Simulation summary

When cotunnite-type zirconium(IV) oxide is calculated with DFT (PBEsol), the volume of the unit cell (Z = 4) is 119.3 Å³.
We ran r2SCAN+rVV10 on Cs₂PtO₂ [I4/mmm] and found that its volume of the unit cell is 268.5 Å³ and its number of atoms in the cell is 10.
When W2CuGa [Pmmm] is calculated with optPBE-vdW, the volume of the unit cell (4 atoms) is 59.90 Å³ and the volume per atom is 14.97 Å³.
We ran PET-OMat-S (machine-learned potential) on NiCu₃ [P4/mmm] and found that its volume of the unit cell is 45.88 Å³, its number of atoms in the cell is 4 and its volume per atom is 11.47 Å³.
We ran DFT (r2SCAN) on MnFeAu₄Zn₂ [P4/mmm] and found that its volume of the unit cell is 125.9 Å³ and its number of atoms in the cell is 8.
When Zr₁₂AuAl₃ [P4/mmm] is calculated with DFT (r2SCAN), the volume of the unit cell (16 atoms) is 334.7 Å³.
We ran rVV10 on C₆H₁₀N₄O [P-1] and found that its volume of the unit cell (Z = 2) is 415.6 Å³.
When NaNbO₃ (sodium metaniobate) [Amm2] is calculated with SevenNet-l3i5 (machine-learned potential), the volume of the unit cell is 130.8 Å³ and the number of formula units Z is 2.